Simulation summary

formula & symmetry & case & theory & remark & result \\
\hline
beta-Ga2O3 & C2/m & N on O's site next to a vacancy of Ga & HSE06 & N_O–v_Ga can rearrange into a lower defect; shallow levels aren't counted & maximum stable defect charge q 4 e \\
cubic scandia & No. 206 & complex of F on the O site and Zr on the Sc site & HSE06 & shallow levels aren't counted & maximum stable defect charge q 2 e; lowest stable charge state -2 e \\
monoclinic hafnia & No. 14 & complex of Sc on the Hf site and Y on the Hf site & HSE06 & the host may rearrange around Sc_Hf–Y_Hf(+2); shallow levels aren't counted & maximum stable defect charge q 2 e \\
sinoite (disilicon dinitride oxide) & - & complex of C on the N site and a N monovacancy & HSE06 & C_N–v_N can rearrange into a lower defect; shallow levels aren't counted & maximum stable defect charge q 3 e; lowest stable charge state -2 e \\
rutile stannic oxide & - & complex of N on the O site and N on the O site & HSE06 & shallow levels aren't counted & maximum stable defect charge q 3 e; lowest stable charge state -2 e \\
4H-silicon carbide & - & complex of Ti on the Si site and a C monovacancy & HSE06 & shallow levels aren't counted & maximum stable defect charge q 2 e; lowest stable charge state -2 e \\
zinc-blende SiGe & - & complex of P on the Si site and a H interstitial, ordered alloy phase & HSE06 & P_Si–H_i(+2) can rearrange into a lower defect; shallow levels aren't counted & maximum stable defect charge q 2 e \\
zircon-type hafnium orthosilicate & - & complex of B on the Si site and Ti on the Hf site & HSE06 & the host may rearrange around B_Si–Ti_Hf(+2); shallow levels aren't counted & maximum stable defect charge q 2 e \\
wurtzite gallium(III) nitride & - & complex of O on the N site and a Ga monovacancy & HSE06 & shallow levels aren't counted & maximum stable defect charge q 1 e; lowest stable charge state -2 e \\
A-type lanthana & - & complex of Y on the La site and an O monovacancy & HSE06 & shallow levels aren't counted & maximum stable defect charge q 2 e; lowest stable charge state -2 e \\
zinc-blende cadmium telluride & No. 216 & complex of In on the Cd site and In on the Cd site & HSE06 & shallow levels aren't counted & maximum stable defect charge q 2 e; lowest stable charge state 0 e \\
B1 magnesia & - & complex of Al on the Mg site and B on the Mg site & HSE06 & Al_Mg–B_Mg can rearrange into a lower defect; shallow levels aren't counted & maximum stable defect charge q 2 e \\
alpha-calcium fluoride & - & complex of Na on the Ca site and a H interstitial & HSE06 & shallow levels aren't counted & maximum stable defect charge q 1 e; lowest stable charge state -2 e \\
diamond-cubic germanium & No. 227 & complex of B on a lattice site and a F interstitial & HSE06 & shallow levels aren't counted & maximum stable defect charge q 0 e; lowest stable charge state -2 e \\
ZB gallium(III) arsenide & - & As antisite on the Ga site & HSE06 & shallow levels aren't counted & maximum stable defect charge q 2 e; lowest stable charge state 0 e \\